Calculated properties

At the r2SCAN level, Bi$_{8}$Ru$_{4}$PdNi$_{3}$ (space group #164) shows a unit cell volume of 328.4 Å³ and a number of atoms in the cell of 16.

According to LDA, BAs (space group #187) has a unit cell volume (4 atoms) of 69.68 Å³.